DFT results

We ran r²SCAN on rhombohedral Tb(HCO2)3 (R3m, No. 160) (remark: signs depend on the cell's orientation) and found that its Pockels coefficient (r22) is -2.38 pm/V, its Pockels coefficient (r51) is -1.43 pm/V, its Pockels coefficient (r33) is 1.04 pm/V and its Pockels coefficient (r13) is -0.68 pm/V.

When triclinic SrLa5F17 (P1, No. 1) is calculated with r²SCAN (remark: signs depend on the cell's orientation), the Pockels coefficient (r63) is 0.06 pm/V, the Pockels coefficient (r31) is 0.06 pm/V, the Pockels coefficient (r33) is -0.06 pm/V, the Pockels coefficient (r13) is 0.04 pm/V, the Pockels coefficient (r62) is 0.04 pm/V and the Pockels coefficient (r61) is -0.03 pm/V.

When monoclinic SeO2 (Cc, No. 9) is calculated with r2SCAN and r2SCAN+rVV10 (remark: signs depend on the cell's orientation), the Pockels coefficient (r11) is -9.47 pm/V, the Pockels coefficient (r51) is -6.91 pm/V, the Pockels coefficient (r23) is 3.96 pm/V, the Pockels coefficient (r33) is 2.56 pm/V, the Pockels coefficient (r53) is -2.35 pm/V and the Pockels coefficient (r62) is 2.18 pm/V.

We ran r²SCAN on tetragonal GaO (P41212, No. 92) (remark: signs depend on the cell's orientation) and found that its Pockels coefficient (r41) is -0.33 pm/V.

When Sr2Cu2SeSF2 (P4mm) is calculated with r²SCAN (remark: signs depend on the cell's orientation), the Pockels coefficient (r51) is 0.79 pm/V, the Pockels coefficient (r33) is 0.25 pm/V and the Pockels coefficient (r13) is -0.23 pm/V.

When 24R-SiC is calculated with r²SCAN (remark: signs depend on the cell's orientation), the Pockels coefficient (r13) is 0.28 pm/V, the Pockels coefficient (r51) is 0.27 pm/V and the Pockels coefficient (r22) is 0.10 pm/V.

When orthorhombic MgGaON (Pca21, No. 29) is calculated with r²SCAN (remark: signs depend on the cell's orientation), the Pockels coefficient (r33) is -1.23 pm/V, the Pockels coefficient (r13) is 0.87 pm/V, the Pockels coefficient (r23) is 0.80 pm/V, the Pockels coefficient (r51) is 0.64 pm/V and the Pockels coefficient (r42) is 0.60 pm/V.

We ran r2SCAN and r2SCAN+rVV10 on Sr4SbAsO (I4mm) (remark: signs depend on the cell's orientation) and found that its Pockels coefficient (r13) is 1.61 pm/V, its Pockels coefficient (r33) is -1.21 pm/V and its Pockels coefficient (r51) is 1.14 pm/V.

We ran r²SCAN on orthorhombic SrLaAl3O7 (Cmm2, No. 35) (remark: signs depend on the cell's orientation) and found that its Pockels coefficient (r51) is -0.35 pm/V, its Pockels coefficient (r23) is 0.22 pm/V, its Pockels coefficient (r33) is 0.18 pm/V, its Pockels coefficient (r42) is 0.06 pm/V and its Pockels coefficient (r13) is 0.03 pm/V.

We ran r²SCAN on hexagonal La(CO3)F (P-62m, No. 189) (remark: signs depend on the cell's orientation) and found that its Pockels coefficient (r11) is -2.60 pm/V.

When monoclinic Te2O5 (P21, No. 4) is calculated with r²SCAN (remark: signs depend on the cell's orientation), the Pockels coefficient (r61) is 1.19 pm/V and the Pockels coefficient (r12) is -0.72 pm/V.

We ran r2SCAN and r2SCAN+rVV10 on GaAlSe3 (Cmc21) (remark: signs depend on the cell's orientation) and found that its Pockels coefficient (r33) is -1.60 pm/V, its Pockels coefficient (r23) is 1.31 pm/V, its Pockels coefficient (r42) is 0.44 pm/V, its Pockels coefficient (r13) is 0.13 pm/V and its Pockels coefficient (r51) is 0.05 pm/V.